DFT results

Task: estimate the r2SCAN+rVV10 result for the tetragonal CdZnTe<sub>2</sub> (001) [zincblende (100)]/tetragonal CaHI (001) interface.
Answer: work of separation 0.174 J/m², shortest distance across 3.59 Å and interface dipole 0.160 eV

Task: estimate the r2SCAN+rVV10 result for the cubic LaMg<sub>2</sub> (110)/cubic MgPd (110) interface.
Answer: work of separation 2.12 J/m², shortest distance across 2.75 Å and contact potential -1.03 eV

Task: estimate the r2SCAN+rVV10 result for the trigonal Ta<sub>2</sub>C (0001)/cubic YSe (100) interface.
Answer: work of separation 2.22 J/m², shortest distance across 2.77 Å and contact potential 2.30 eV

Task: estimate the r2SCAN+rVV10 result for the pyrite-type PdSb<sub>2</sub> (100)/face-centered cubic Au (100) interface.
Answer: work of separation 1.69 J/m², shortest distance across 2.69 Å and contact potential -0.556 eV

Task: estimate the r2SCAN+rVV10 result for the rhombohedral AlF<sub>3</sub> (10-11)/orthorhombic LaBO<sub>3</sub> (100) interface.
Answer: work of separation 1.86 J/m², shortest distance across 1.87 Å and interface dipole 3.85 eV

Task: estimate the r2SCAN+rVV10 result for P4/nmm BiOBr(001) on P-421m BaTe3(001).
Answer: work of separation 0.186 J/m², shortest distance across 3.74 Å and interface dipole 0.243 eV

Q: What does r2SCAN+rVV10 give for P-3m1 PdTe2(0001) on P-62m SrAs(10-10) (remark: this method failed a lab check: work of separation)?
A: The work of separation is 0.996 J/m².

Q: What does r2SCAN+rVV10 give for the B2 TbZn (100)/orthorhombic Sr<sub>3</sub>Sn<sub>2</sub>O<sub>7</sub> (100) interface (remark: this method failed a lab check: work of separation)?
A: The work of separation is 1.48 J/m².

Q: What does r2SCAN+rVV10 give for the orthorhombic Sn<sub>2</sub>S<sub>3</sub> (101)/cubic SiGe (110) interface?
A: The work of separation is 0.49 J/m², the shortest distance across is 2.36 Å and the interface dipole is -0.80 eV.

Task: estimate the r2SCAN+rVV10 result for P63/mmc C(0001) on P4/mmm TiAl(101).
Answer: work of separation 0.51 J/m², shortest distance across 2.27 Å and contact potential -0.15 eV

Q: What does r2SCAN+rVV10 give for the cubic YZn (110)/monoclinic HfTe<sub>3</sub> (001) interface?
A: The work of separation is 1.57 J/m², the shortest distance across is 3.07 Å and the contact potential is -1.32 eV.

Task: estimate the r2SCAN+rVV10 result for the monoclinic MoTe<sub>2</sub> (001)/cubic CdTe (110) interface (remark: this method failed a lab check: work of separation).
Answer: work of separation 0.24 J/m²

Task: estimate the r2SCAN+rVV10 result for the Pt (001)/Ta<sub>2</sub>O<sub>5</sub> (111) (B-type pentoxide type) interface (remark: this method failed a lab check: a work of adhesion's change between two substrates).
Answer: work of separation 1.10 J/m², work of adhesion (at most twice the metal's surface energy) 1.10 J/m² and contact angle 124 degrees

Q: What does r2SCAN+rVV10 give for Sr(111) on ReB2(10−10) (rhenium diboride structure)?
A: The work of separation is 2.58 J/m², the work of adhesion (at most twice the metal's surface energy) is 0.86 J/m², the contact angle is 0 degrees and the spacing is 2.38 Å.

Q: What does r2SCAN+rVV10 give for the rhombohedral PtTe (0001)/orthorhombic CuSe<sub>2</sub> (001) interface?
A: The work of separation is 0.47 J/m², the shortest distance across is 2.70 Å and the contact potential is -0.43 eV.

Q: What does r2SCAN+rVV10 give for P-4m2 InGaSb2(112) [zincblende (110)] on P21/m HfS3(001)?
A: The work of separation is 0.24 J/m², the shortest distance across is 3.58 Å and the interface dipole is -0.18 eV.